Computed values

Crystal  Space group  Method  Conventional cell volume [Å³]  Number of atoms in the cell  Volume per atom [Å³]
cubic RbHgNbF6  F-43m  r²SCAN  870.5  36  24.18